First-principles data

Task: estimate the r²SCAN result for Sr2Sn3O8 (space group P6_3mc, hexagonal).
Answer: average Bader volume of Sr 18.9 Å^3, average Bader volume of Sn 10.6 Å^3 and average Bader volume of O 16.5 Å^3